Simulation summary

Q: What does DFT (r2SCAN) give for Ta7Mn6 (R-3m)?
A: The energy above the convex hull is 47 meV atom⁻¹, the cohesive energy of the solid is 5.85 eV per atom, the electronic DOS g(E_F) is 0.82 per eV per atom, the unrenormalized Sommerfeld coefficient γ_0 is 25.2 mJ/(mol K²), the mass per unit volume is 13.27 g/cm^3 and the spin-orbit-corrected formation energy per atom is -0.083 eV per atom.

Task: estimate the r2SCAN+U result for Ba4NiFe3O12 (R-3m).
Answer: energy above the convex hull 9 meV atom⁻¹, electronic DOS g(E_F) 0.13 per eV per atom, unrenormalized Sommerfeld coefficient γ_0 6.2 mJ/(mol K²) and mass per unit volume 6.23 g/cm^3

Q: What does DFT (r2SCAN) give for Ca₂NiRhSi₂ (P4̄m2)?
A: The energy above the convex hull is 55 meV atom⁻¹, the cohesive energy of the solid is 4.63 eV per atom, the electronic DOS g(E_F) is 0.59 per eV per atom, the unrenormalized Sommerfeld coefficient γ_0 is 8.40 mJ/(mol K²) and the mass per unit volume is 4.34 g/cm^3.

Q: What does DFT (r2SCAN) give for HfIrPt (Cmcm)?
A: The energy above the convex hull is 80 meV atom⁻¹, the cohesive energy of the solid is 7.36 eV per atom, the electronic DOS g(E_F) is 0.59 per eV per atom, the unrenormalized Sommerfeld coefficient γ_0 is 4.14 mJ/(mol K²), the mass per unit volume is 19.13 g/cm^3 and the spin-orbit-corrected formation energy per atom is -0.959 eV per atom.

Task: estimate the DFT (r2SCAN) result for Ag₄Zn (R3̄m).
Answer: energy above the convex hull 19 meV atom⁻¹, cohesive energy of the solid 2.59 eV per atom, electronic DOS g(E_F) 0.24 per eV per atom, unrenormalized Sommerfeld coefficient γ_0 2.85 mJ/(mol K²) and mass per unit volume 9.89 g/cm^3

Task: estimate the DFT (r2SCAN) result for Mg₆VH₁₆ (Fm3̄m).
Answer: energy above the convex hull 88 meV atom⁻¹, cohesive energy of the solid 2.43 eV per atom, electronic DOS g(E_F) 0.05 per eV per atom, unrenormalized Sommerfeld coefficient γ_0 2.8 mJ/(mol K²) and mass per unit volume 1.73 g/cm^3

Task: estimate the DFT (r2SCAN) result for SrW₆S₈ (R3̄).
Answer: energy above the convex hull 131 meV atom⁻¹, cohesive energy of the solid 5.71 eV per atom, electronic DOS g(E_F) 0.60 per eV per atom, unrenormalized Sommerfeld coefficient γ_0 21.3 mJ/(mol K²), mass per unit volume 8.32 g/cm^3 and spin-orbit-corrected formation energy per atom -0.811 eV per atom

Q: What does DFT (r2SCAN) give for Cu₂MnSb (P4/mmm)?
A: The energy above the convex hull is 139 meV atom⁻¹, the cohesive energy of the solid is 3.37 eV per atom, the electronic DOS g(E_F) is 0.42 per eV per atom, the unrenormalized Sommerfeld coefficient γ_0 is 4.00 mJ/(mol K²), the mass per unit volume is 8.31 g/cm^3 and the spin-orbit-corrected formation energy per atom is 0.024 eV per atom.

Q: What does DFT (r2SCAN) give for Pd₂CuZn (P4/mmm)?
A: The energy above the convex hull is 15 meV atom⁻¹, the cohesive energy of the solid is 3.80 eV per atom, the electronic DOS g(E_F) is 0.18 per eV per atom, the unrenormalized Sommerfeld coefficient γ_0 is 1.68 mJ/(mol K²) and the mass per unit volume is 10.5 g/cm^3.

Q: What does r2SCAN+rVV10 give for InTe₂ (C2/m)?
A: The energy above the convex hull is 81 meV atom⁻¹, the cohesive energy of the solid is 2.83 eV per atom, the electronic DOS g(E_F) is 0.06 per eV per atom, the unrenormalized Sommerfeld coefficient γ_0 is 0.45 mJ/(mol K²), the mass per unit volume is 6.29 g/cm^3 and the spin-orbit-corrected formation energy per atom is -0.275 eV per atom.

Q: What does DFT (r2SCAN) give for La₂RhGe₃ (Pmm2)?
A: The energy above the convex hull is 48 meV atom⁻¹, the cohesive energy of the solid is 5.08 eV per atom, the electronic DOS g(E_F) is 0.39 per eV per atom, the unrenormalized Sommerfeld coefficient γ_0 is 5.58 mJ/(mol K²) and the mass per unit volume is 7.19 g/cm^3.

Task: estimate the DFT (r2SCAN) result for MnRh₅Pd₂ (I4/mmm).
Answer: energy above the convex hull 102 meV atom⁻¹, cohesive energy of the solid 4.90 eV per atom, electronic DOS g(E_F) 1.32 per eV per atom, unrenormalized Sommerfeld coefficient γ_0 24.96 mJ/(mol K²) and mass per unit volume 11.6 g/cm^3

Q: What does r2SCAN+rVV10 give for V₂Te (P4/nmm)?
A: The energy above the convex hull is 221 meV atom⁻¹, the cohesive energy of the solid is 4.33 eV per atom, the electronic DOS g(E_F) is 0.55 per eV per atom, the unrenormalized Sommerfeld coefficient γ_0 is 3.93 mJ/(mol K²), the mass per unit volume is 6.93 g/cm^3 and the spin-orbit-corrected formation energy per atom is -0.197 eV per atom.

Task: estimate the DFT (r2SCAN) result for CeVOTe₂ (C2/m).
Answer: energy above the convex hull 44 meV atom⁻¹, cohesive energy of the solid 5.06 eV per atom, electronic DOS g(E_F) 0.64 per eV per atom, unrenormalized Sommerfeld coefficient γ_0 7.60 mJ/(mol K²), mass per unit volume 6.79 g/cm^3 and spin-orbit-corrected formation energy per atom -1.848 eV per atom

Q: What does DFT (r2SCAN) give for ZrPd₄In₃ (P4/mmm)?
A: The energy above the convex hull is 35 meV atom⁻¹, the cohesive energy of the solid is 4.30 eV per atom, the electronic DOS g(E_F) is 0.45 per eV per atom, the unrenormalized Sommerfeld coefficient γ_0 is 8.56 mJ/(mol K²) and the mass per unit volume is 10.1 g/cm^3.

Q: What does DFT (r2SCAN) give for Ba₂MgAg₆Al (R3̄m)?
A: The energy above the convex hull is 89 meV atom⁻¹, the cohesive energy of the solid is 2.83 eV per atom, the electronic DOS g(E_F) is 0.48 per eV per atom, the unrenormalized Sommerfeld coefficient γ_0 is 11.3 mJ/(mol K²) and the mass per unit volume is 6.21 g/cm^3.